First-principles data

Within HSE06, Bi2Te7Cl8 in #2 is found to have a calculated smallest direct gap of 1.08 eV, a calculated band gap in the presence of spin-orbit coupling of 0.98 eV and a calculated minimum vertical band gap in the presence of SOC of 0.98 eV.

Within r2SCAN, Fe4Ca3P4 in #217 is found to have a calculated smallest direct gap of 0.50 eV.

Within HSE06, V2MnCl6 in #12 is found to have a calculated smallest direct gap of 3.68 eV.

Mo3Al2Sr3O6N6 in #206 was studied in HSE06, where its calculated smallest direct gap equals 3.34 eV and its calculated band gap in the presence of spin-orbit coupling equals 3.28 eV.

Within HSE06, FeAgGdBaO5 in #99 is found to have a calculated smallest direct gap of 1.45 eV.

NiV2P3O12 in #2 was studied in r2SCAN+U, where its calculated smallest direct gap equals 0.22 eV.

Ba6ZrO8 in Fm-3m was studied in HSE06, where its calculated smallest direct gap equals 4.00 eV, its calculated band gap in the presence of spin-orbit coupling equals 3.92 eV, its mass density equals 5.58 g/cm^3 and its formation energy with respect to competing phases equals 44 meV per atom.

Within HSE06, Tl2BiSbTe4 in P2/m is found to have a calculated smallest direct gap of 0.46 eV.

TlYS2O8 in #12 was studied in HSE06, where its calculated smallest direct gap equals 6.86 eV, its calculated band gap in the presence of spin-orbit coupling equals 6.43 eV and its calculated minimum vertical band gap in the presence of SOC equals 6.52 eV.

AgCu2InF8 in I-4 was studied in r2SCAN, where its calculated smallest direct gap equals 0.50 eV.

UO5As in #15 was studied in HSE06, where its calculated smallest direct gap equals 3.75 eV.

AlNdCaO4 in #65 was studied in HSE06 (remark: 4f levels left out), where its calculated smallest direct gap equals 4.71 eV.

Ca(OH)Br in P63mc was studied in HSE06, where its calculated smallest direct gap equals 5.78 eV, its calculated band gap in the presence of spin-orbit coupling equals 5.60 eV and its calculated minimum vertical band gap in the presence of SOC equals 5.60 eV.

Within HSE06, URa3Se7 in #44 is found to have a calculated smallest direct gap of 1.95 eV.

GaCoLa3S7 in #173 was studied in r2SCAN, where its calculated smallest direct gap equals 1.22 eV.

In the lab, Sb2Se3 (orthorhombic, Pnma) shows a smallest direct gap of 1.17 eV (298 K). rhombohedral Sb2Se3 was studied in HSE06, where its calculated smallest direct gap equals 0.38 eV.

Tl4Sb2O5 in #8 was studied in HSE06, where its calculated smallest direct gap equals 2.89 eV, its calculated band gap in the presence of spin-orbit coupling equals 2.29 eV and its calculated minimum vertical band gap in the presence of SOC equals 2.75 eV.

In experiments on Al4SiO8 (mullite, Pbam), the band gap is 7.7 eV (single crystal, electron energy loss). Al4SiO8 in #12 was studied in HSE06, where its calculated smallest direct gap equals 6.68 eV.

Within HSE06, Cs3HSe in #59 is found to have a calculated smallest direct gap of 3.40 eV and a calculated band gap in the presence of spin-orbit coupling of 3.33 eV.

Within HSE06, HfCaS3 in #62 is found to have a calculated smallest direct gap of 2.34 eV, a calculated band gap in the presence of spin-orbit coupling of 2.28 eV and a calculated minimum vertical band gap in the presence of SOC of 2.28 eV.

Ge4SeS3 in #2 was studied in GW (G0W0@r2SCAN), where its calculated smallest direct gap equals 1.81 eV, its Z_VBM equals 0.76, its quasiparticle weight at the conduction band minimum equals 0.78, its calculated band gap in the presence of spin-orbit coupling equals 1.81 eV and its calculated minimum vertical band gap in the presence of SOC equals 1.81 eV.

SrCdMnF6 in P42nm was studied in HSE06, where its calculated smallest direct gap equals 4.06 eV.

Within HSE06, MnBaCl4 in #141 is found to have a calculated smallest direct gap of 5.83 eV.

Within HSE06, ZrSr2O4 in #55 is found to have a calculated smallest direct gap of 5.11 eV and a calculated band gap in the presence of spin-orbit coupling of 5.11 eV.